DFT results

Within r²SCAN, orthorhombic Sr₃Au₂In₃ in Cmcm, orthorhombic is found to have a width of hyperbolic range of 0.00 eV and a mean interband ε2 from 800 to 2500 nm of 33.
Within r²SCAN, tetragonal SrAuIn₅ in P4/mmm, tetragonal is found to have a width of hyperbolic range of 0.00 eV and a mean interband ε2 from 800 to 2500 nm of 50.
orthorhombic CaAg₂ in Cmcm, orthorhombic was studied in r²SCAN, where its width of hyperbolic range equals 0.00 eV and its mean interband ε2 from 800 to 2500 nm equals 37.
Within r²SCAN, orthorhombic Tm₄Ni₁₃C₄ in Cmmm, orthorhombic is found to have a width of hyperbolic range of 0.00 eV and a mean interband ε2 from 800 to 2500 nm of 38.
Within r²SCAN, tetragonal La₂RhGa₇ in P-4m2, tetragonal is found to have a width of hyperbolic range of 0.00 eV and a mean interband ε2 from 800 to 2500 nm of 42.
Within r²SCAN, orthorhombic LaRh₅Sb₂ in Immm, orthorhombic is found to have a width of hyperbolic range of 0.00 eV and a mean interband ε2 from 800 to 2500 nm of 39.
orthorhombic Ni₃Sb was studied in r²SCAN, where its width of hyperbolic range equals 0.00 eV and its mean interband ε2 from 800 to 2500 nm equals 26.
rhombohedral SrMg₂Al₉ in R-3m, rhombohedral was studied in r²SCAN, where its width of hyperbolic range equals 0.00 eV and its mean interband ε2 from 800 to 2500 nm equals 76.